MnGaSn (No. 139); r²SCAN; ω$_{p}$ 4.73 eV; root mean square (RMS) electron velocity on the Fermi surface 6.02 ×10⁵ m/s; ρ$_{0λ}$ product 14.2 ×10⁻¹⁶ Ω m²; smallest intraband plasma frequency 4.62 eV; max. plasma freq. 4.79 eV; product of bulk resistivity and mean free path (ρ$_{0λ}$) along the optimal axis 13.6 ×10⁻¹⁶ Ω m²
CuAgHgSnS4 (I-4), +0.75% biaxial strain in the (001) plane; B3PW91; calculated direct gap E$_{g}$,dir 0.996 eV
Ge$_{8}$SiC (No. 44); PBEsol; formation energy from the elements 0.26 eV/atom
Ti$_{3}$S (No. 182), using the Zr$_{3}$S cell parameters; PBEsol+DMFT; largest long-lived d-shell local moment in the paramagnetic state 0.247 μB; max. instantaneous d moment 1.722 μB; QP mass enhancement 1.357
BaPdCuAl (No. 160); HSE06; formation energy from the elements -0.48 eV/atom
Ti2AuB2 (Cmmm); r²SCAN; DOS(E$_{F}$) 0.34 per eV per atom
Ca$_{2}$BiTaO$_{6}$ (No. 12); MACE-MPA-0+D3(BJ) (machine-learned potential); B$_{0}$ 139 GPa
Y$_{3}$Cu$_{4}$Ge$_{2}$ (No. 189); r²SCAN; stiffness coefficient c$_{11}$ 138 GPa; stiffness coefficient c$_{12}$ 67.0 GPa; stiffness coefficient c$_{13}$ 70.9 GPa; stiffness coefficient c$_{33}$ 171 GPa; stiffness coefficient c$_{44}$ 72.6 GPa
dolomite-type barium titanium borate (No. 148), electrons as charge carriers; r²SCAN + SOC; thermopower at 600 K for a doping level of 1e+18 cm⁻³ -730 μV K⁻¹; thermopower at 600 K for a doping level of 1e+19 cm⁻³ -532 μV K⁻¹; thermopower at 600 K for a doping level of 1e+20 cm⁻³ -334 μV K⁻¹; thermopower at 600 K for a doping level of 1e+21 cm⁻³ -146 μV K⁻¹
BaPtF6 (R-3m); r²SCAN; convex hull distance ΔE$_{hull}$ 5 meV/atom; cohesive energy (E$_{coh}$) 4.29 eV/atom; crystal density 6.31 g/cm3; formation energy per atom including spin-orbit coupling -2.688 eV/atom
CaNi$_{2}$TeO$_{6}$ (No. 146); r²SCAN+U; stiffness coefficient c$_{15}$ 12.3 GPa
Ga$_{4}$Ge$_{3}$O$_{12}$ (No. 12); HSE06; formation energy from the elements -1.82 eV/atom
Ba2Ca2P2S (I4/mmm), holes; HSE06 + SOC; thermopower at 600 K for a doping level of 1e+18 cm⁻³ 640 μV K⁻¹; thermopower at 600 K for a doping level of 1e+19 cm⁻³ 442 μV K⁻¹; thermopower at 600 K for a doping level of 1e+20 cm⁻³ 247 μV K⁻¹; thermopower at 600 K for a doping level of 1e+21 cm⁻³ 86 μV K⁻¹
WRu$_{6}$Al$_{5}$ (No. 65); r²SCAN; ω$_{p}$ 4.52 eV; root mean square (RMS) electron velocity on the Fermi surface 4.34 ×10⁵ m/s; ρ$_{0λ}$ product 12.6 ×10⁻¹⁶ Ω m²; smallest intraband plasma frequency 4.25 eV; max. plasma freq. 4.67 eV; product of bulk resistivity and mean free path (ρ$_{0λ}$) along the optimal axis 12.0 ×10⁻¹⁶ Ω m²
Ag2HgICl3 (Cm); r²SCAN+rVV10; CBM effective mass 0.41 m_e
RuP$_{3}$ (No. 2), nitrogen dopant on a phosphorus site, Wyckoff 2i, at 0.16 0.78 0.34 in direct coordinates; HSE06 (remark: further charges may be stable); (0/-) acceptor level above the valence band 1.28 eV; (0/-) acceptor level below the conduction band 0.65 eV
CsCl-type rhodium aluminide, -1% isotropic strain within the (110) plane; HSE03; lowest zone-center optical phonon frequency (negative if imaginary) 278.5 1/cm
La$_{12}$Co$_{5}$Ru (No. 12); r²SCAN+rVV10; ω$_{p}$ 2.85 eV; root mean square (RMS) electron velocity on the Fermi surface 3.09 ×10⁵ m/s; ρ$_{0λ}$ product 20.2 ×10⁻¹⁶ Ω m²; smallest intraband plasma frequency 2.32 eV; max. plasma freq. 3.15 eV; product of bulk resistivity and mean free path (ρ$_{0λ}$) along the optimal axis 16.9 ×10⁻¹⁶ Ω m²
Na$_{4}$HoSc$_{3}$Se$_{8}$ (No. 166); r²SCAN; m$_{n}$* parallel to the (001) plane 0.69 m_e; electron effective mass m$_{e}$* along the c direction 1.3 m_e
L11 PtCu; r²SCAN+rVV10; formation energy from the elements -0.18 eV/atom
RhPt (No. 166); r²SCAN; formation energy from the elements 0.00 eV/atom
AgZnAsS$_{4}$ (No. 82); r²SCAN; total (electronic + ionic) dielectric constant 9.5
K$_{2}$TaNbO$_{6}$ (No. 8), neutral oxygen vacancy (site 4 of 4), simulation box of 30 atoms; SOGGA; calculated maximum bandgap in the neighbourhood of the Fermi energy 1.794 eV; calculated energy of the lowest unoccupied state relative to the highest occupied state 0.000 eV [expt.: undoped KTa0.5Nb0.5O3 (alloy): band gap = 3.6 eV]
orthorhombic perovskite lanthanum indate; r²SCAN; effective electron mass in the a direction 0.42 m_e; effective electron mass in the b direction 0.52 m_e; electron effective mass m$_{e}$* along the c direction 0.52 m_e